Compound	Symmetry	Functional	Result
Ag3LaSi2	No. 65	DFT-PBEsol	unit cell volume (Z = 2) 225.6 Å³
rock-salt MgS	Fm-3m	PET-OMATPES (a learned potential that was trained on r2SCAN), at its own relaxed structure and not DFT's	unit cell volume (Z = 4) 141.0 Å³
WY2N4	No. 139	DFT-r2SCAN	unit cell volume (14 atoms) 183.0 Å³
GaInN2	No. 156	DFT-PBEsol	unit cell volume 53.43 Å³; number of formula units Z 1
SnZnAu2La	No. 129	DFT-PBEsol	unit cell volume (10 atoms) 221.0 Å³
InSbSe2	C2/m	DFT-HSE06	unit cell volume (16 atoms) 487.1 Å³
Ni5Cu6	C2/m	EAM (force field)	unit cell volume (Z = 2) 250.7 Å³
KGdSe2	No. 166	DFT-PBEsol	unit cell volume (hexagonal axes, 12 atoms) 344.9 Å³
CsRbSnCl6	F-43m	optB88-vdW	unit cell volume 1066 Å³; number of formula units Z 4
Sn2SiGe3	No. 8	GFN1-xTB (tight binding)	unit cell volume (Z = 4) 632.7 Å³
YNaFr2F6	No. 225	DFT-r2SCAN	unit cell volume (40 atoms) 764.0 Å³
Ni3ZnN	Pm-3m	DFT-PBE	unit cell volume 53.48 Å³; number of formula units Z 1
B4N3As	No. 187	MACE-MPA-0+D3(BJ) (machine-learned potential)	unit cell volume 95.83 Å³; number of atoms in the cell 8; volume per atom 11.98 Å³
ZnTh2H4	No. 140	r2SCAN+D4	unit cell volume (Z = 4) 368.2 Å³; volume per atom 13.15 Å³
IrSnAs	P21/c	DFT-r2SCAN	unit cell volume 243.5 Å³; number of formula units Z 4
RhPrSi	No. 129	DFT-PBEsol	unit cell volume 114.2 Å³; number of atoms in the cell 6
Ti2RuB2	P4/mbm	TPSS	unit cell volume (Z = 2) 108.2 Å³
ordered In0.25Al0.75As0.5Sb0.5	No. 156	DFT-PBEsol	unit cell volume (8 atoms) 217.2 Å³; volume per atom 27.15 Å³
BiZnBaF	No. 129	DFT-r2SCAN	unit cell volume (Z = 2) 201.0 Å³; volume per atom 25.13 Å³
TcCu2OCl4	No. 12	r2SCAN+rVV10	unit cell volume 313.3 Å³; number of atoms in the cell 16
Al7SbTe16O44	No. 1	r2SCANh	unit cell volume (Z = 1) 986.0 Å³
Ru4LiGaGe2	P4/mmm	PET-OMat-S (machine-learned potential)	unit cell volume 107.8 Å³; number of atoms in the cell 8
ZrBaTeO6	No. 163	DFT-r2SCAN	unit cell volume (Z = 2) 291.8 Å³
Nb2CrRuN2	P4mm	DFT-PBEsol	unit cell volume (6 atoms) 67.82 Å³